We ran HSE06 on the N-F pair (N$_\text{O}$–F$_\text{O}$) in tetragonal rutile SnO$_2$ (remark: shallow levels aren't counted) and found that its lowest stable charge state is 0 e.

When the K-C pair (K$_\text{i}$–C$_\text{O}$) in α-quartz SiO$_2$ in P3$_2$21, No. 154 is calculated with HSE06 (remark: shallow levels aren't counted), the lowest stable charge state is -1 e.

When the Ti-Al pair (Ti$_\text{Hf}$–Al$_\text{Hf}$) in baddeleyite-type HfO$_2$ is calculated with HSE06 (remark: shallow levels aren't counted), the lowest stable charge state is -3 e.

We ran HSE06 on the vacancy-Si pair (Vac$_\text{As}$–Si$_\text{Ga}$) in gallium arsenide GaAs (remark: Si_Ga–v_As(-1) can rearrange into a lower defect; Si_Ga–v_As can rearrange into a lower defect; shallow levels aren't counted) and found that its lowest stable charge state is -1 e.

We ran HSE06 on the H-Cl pair (H$_\text{i}$–Cl$_\text{S}$) in zinc-blende ZnS (remark: shallow levels aren't counted) and found that its lowest stable charge state is 0 e.

We ran HSE06 on an Al-for-Ti substitution in anatase (TiO$_2$) (remark: shallow levels aren't counted) and found that its lowest stable charge state is -1 e.

We ran HSE06 on Li on Be's site next to a vacancy of O in wurtzite BeO in P63mc (remark: some electrons of Li_Be–v_O(-4) may be the host's own; Li_Be–v_O(-4) has rearranged away from the named sites; Li_Be–v_O(-4) may not be converged; shallow levels aren't counted) and found that its lowest stable charge state is -4 e.

We ran HSE06 on the Si-La pair (Si$_\text{Hf}$–La$_\text{Zr}$) in ordered Hf$_{0.5}$Zr$_{0.5}$O$_2$ in Pc, No. 7 (an ordered alloy) (remark: shallow levels aren't counted) and found that its lowest stable charge state is -1 e.